Computed values

Compound & Symmetry & Functional & Result \\
\hline
Cd$_2$MnB$_2$O$_6$ & P$\bar{1}$, triclinic & PBE+U & unit cell volume (22 atoms) 269.9 Å³; volume per atom 12.27 Å³ \\
Hf2Mo2C3 & C2/m & r2SCAN & unit cell volume (Z = 2) 178.1 Å³ \\